Calculated properties

formula  symmetry  system  method  remark  result
AsBi2S  R-3m  -  r2SCAN+rVV10  -  interband ε2 (0.5 eV) 99; interband ε2 (0.75 eV) 39; interband ε2 (1 eV) 17; interband ε2 (1.25 eV) 22; interband ε2 (1.5 eV) 42; interband ε2 (2 eV) 49
BaPtZn2  R-3m  -  r2SCAN  -  volume 23.8 Å³ per atom
chalcopyrite GeMgSb2  -  -  r2SCAN+rVV10  -  rms displacement at 298 K (Mg, c) 0.149 Å; rms displacement at 298 K (Mg, perpendicular to c) 0.138 Å; rms displacement at 298 K (Ge, c) 0.111 Å; rms displacement at 298 K (Ge, perpendicular to c) 0.120 Å; rms displacement at 298 K (Sb, c) 0.126 Å; rms displacement at 298 K (Sb, perpendicular to c) 0.119 Å
wurtzite aluminum nitride  -  interstitial O atom  r2SCAN with HSE06 band edges  -  transition level above valence band (+1/0) 1.21 eV; transition level below conduction band (+1/0) 4.39 eV; transition level above valence band (0/-2) 3.37 eV; transition level below conduction band (0/-2) 2.23 eV
LiLuO6ScTa  R3  -  r2SCAN  -  magnetic moment 0.00 μB per atom
AgAlCr4S8  F-43m  -  r2SCAN and PBEsol+U  signs depend on the cell's orientation  piezoelectric strain coefficient (d14) -2.8 pC/N
palladium diselenide  P21/c  -  PBEsol  doubtful: the cell's symmetry or starting geometry may have kept it from a lower structure  lowest optical phonon at the zone centre (negative if imaginary) 48.55 cm⁻¹
1T-titanium disulfide  -  -  HSE06+SOC  -  undoped conductivity over relaxation time (a, 300 K) 7.7e-05 ×10¹⁸ per Ω m s; undoped conductivity over relaxation time (a, 600 K) 0.059 ×10¹⁸ per Ω m s; undoped conductivity over relaxation time (a, 900 K) 0.71 ×10¹⁸ per Ω m s; undoped conductivity over relaxation time (c, 300 K) 1.1e-05 ×10¹⁸ per Ω m s; undoped conductivity over relaxation time (c, 600 K) 0.011 ×10¹⁸ per Ω m s; undoped conductivity over relaxation time (c, 900 K) 0.17 ×10¹⁸ per Ω m s
AuPt2Te3  P-3m1  -  r2SCAN  -  interband ε2 (3 eV) 12; interband ε2 (5 eV) 7.4
Mg2Pb2S5Sn  R3m  pressure: 2 GPa  r2SCAN  -  lowest optical phonon at the zone centre (negative if imaginary) 37.58 cm⁻¹
As4GeSiZn2  I-4  (1 1 0) face  r2SCAN  -  surface energy 0.74 J/m²
Ag2Cu5Al5  P3m1  neutral Cu-on-Al antisite (site 5 of 5), 48-atom cell, from the pure elements  LDA  doubtful: it includes the strain energy of another functional's geometry  formation energy -0.40 eV
delafossite PtCoO2 (0001) deposited on cubic SrTe (100)  -  -  r2SCAN+rVV10  this method failed a lab check: work of separation  work of separation 2.32 J/m²
L12 Ir3Ta  -  at a temperature of 300 K  r2SCAN  -  median free path (heat carriers) 61 nm; median speed (heat carriers) 1.9 km/s; median lifetime (heat carriers) 35 ps
CdO2Zn  P-4m2  at a temperature of 300 K  r2SCAN  -  cubic forces at classical thermal displacements percent of harmonic 23; four phonon percent of heat carrying phonons scattering 14; tunnelling percent of conductivity 1
DyGeTi  P4/nmm  Sb as a dilute alloying solute  r2SCAN  it replaces Ge  heat of solution at saturation 0.14 eV; change of volume 7.2 Å³ per solute atom
Ba3O7Ti2  I4/mmm  -  HSE06  -  electronic permittivity 4.68; refractive index 2.16; birefringence 0.033; reflectance below the gap 0.135; electronic polarisability 22.5 Å³ per formula unit
lithium indium diselenide  Pna21  Li on the In site  HSE06  -  transition level above valence band (0/-2) 1.38 eV; transition level below conduction band (0/-2) 1.27 eV
Gd6O12W  R-3  -  r2SCAN  without scattering by spins  lattice thermal conductivity along a at 300 K by the Boltzmann equation in r2SCAN 3.64 W/(m K); lattice thermal conductivity along b at 300 K by the Boltzmann equation in r2SCAN 3.64 W/(m K); lattice thermal conductivity along c at 300 K by the Boltzmann equation in r2SCAN 4.68 W/(m K); mean lattice thermal conductivity with one isotope of each element at 300 K by the Boltzmann equation in r2SCAN 4.00 W/(m K); lattice thermal conductivity in its best direction at 300 K by the Boltzmann equation in r2SCAN 4.68 W/(m K)
DyIrSi3  I4mm  electron transport  r2SCAN+SOC  The undoped crystal's own electrons and holes change the coefficient by 10 μV/K or more up to 10²¹ per cm³ at 300 K, up to 10²¹ at 600 K and up to 10²¹ at 900 K, and the second set's often at heavier doping and lower temperature too. Those values, of which some even have their sign reversed, hang on the overlap, and on giving electrons and holes the same relaxation time. In the DFT code and without spin-orbit coupling, HSE06 gives these bands no gap  Seebeck coefficient at 600 K (doping 1e+18 per cm³) 3 μV/K; Seebeck coefficient at 600 K (doping 1e+19 per cm³) 3 μV/K; Seebeck coefficient at 600 K (doping 1e+20 per cm³) 3 μV/K; Seebeck coefficient at 600 K (doping 1e+21 per cm³) 2 μV/K
ClH4Tl  C2/m  -  HSE06  -  calculated least direct gap 3.82 eV; calculated band gap with spin-orbit coupling 3.41 eV; calculated least direct gap with spin-orbit coupling 3.41 eV
CoCs2FSSe  P3m1  -  GW (G0W0@PBEsol)  -  calculated band gap 1.28 eV
In3La4  R-3  -  r2SCAN  -  shear modulus 17.6 GPa; Young's modulus 46.2 GPa; Poisson ratio 0.31; density 6.79 g/cm³; hydrostatic bulk modulus 41.5 GPa; universal anisotropy index 1.1
CuInSeTe2Zr  Cmcm  -  r2SCAN+rVV10  -  quadrupole coupling size (In) 33.6 MHz; highest NQR line (In) 5.52 MHz; field gradient Vzz (Zr) -3.16 ×10²¹ V/m²; field gradient's asymmetry (Zr) 0.04; quadrupole coupling size (Zr) 13.5 MHz; highest NQR line (Zr) 4.04 MHz
MoN2Zn  P63/mmc  -  r2SCAN+SOC  The undoped crystal's own electrons and holes change the coefficient by 10 μV/K or more up to 10¹⁹ per cm³ at 600 K and up to 10¹⁹ at 900 K, and the second set's often at heavier doping and lower temperature too. Those values, of which some even have their sign reversed, hang on the gap, and on giving electrons and holes the same relaxation time. r2SCAN usually makes a gap too narrow. HSE06 gives these bands a gap of 0.98 eV  undoped Seebeck coefficient (a, 600 K) -95 μV/K; undoped Seebeck coefficient (a, 900 K) -76 μV/K; undoped Seebeck coefficient (c, 300 K) -362 μV/K; undoped Seebeck coefficient (c, 600 K) -234 μV/K; undoped Seebeck coefficient (c, 900 K) -181 μV/K
PdRh2Sc3  P4/mmm  -  r2SCAN  -  colour CIELAB (L*) 73; colour CIELAB (a*) 4; colour CIELAB (b*) 21; colour CIELAB (C*) 21
CaNiO12P4  C2/c  -  r2SCAN+U  -  elastic constant (C46) -8.1 GPa
Mo2NiP  C2/m  -  r2SCAN  -  work of adhesion to Zn(0001) by r2SCAN 2.00 J/m²
As3Co3NiS5  R3  -  r2SCAN  -  electrons per atom (filled shells, Ni 3d) 8.7; band centre from the Fermi level (filled shells, Ni 3d) -2.87 eV; electrons per atom (filled shells, Co 3d) 7.8; band centre from the Fermi level (filled shells, Co 3d) -2.19 eV; electrons per atom (filled shells, As 4s) 1.7; band centre from the Fermi level (filled shells, As 4s) -11.25 eV
AsBeCs  P4/nmm  -  PBEsol  -  hole mass (harmonic mean over directions) 0.212 m_e; shear modulus (Hill average) 11.66 GPa; Young's modulus (Hill average) 25.76 GPa; energy relative to the C2/m structure 97.24 meV/atom; longitudinal speed of sound in a polycrystal 2.363 km/s
Ta3NbS8  R-3m  -  r2SCAN+rVV10  -  shear modulus 26.5 GPa; Young's modulus 66.9 GPa; Poisson ratio 0.26; density 6.19 g/cm³; hydrostatic bulk modulus 37.5 GPa; universal anisotropy index 8.2
Co2La4Sn5  C2/m  (2 0 -1) face  r2SCAN  on (20−1), N next to La, H to Co and La  barrier to splitting adsorbed NH3 in r2SCAN 0.58 eV; energy of NH3's fragments side by side in r2SCAN -1.95 eV; transition-state energy for splitting NH3 in r2SCAN -0.312 eV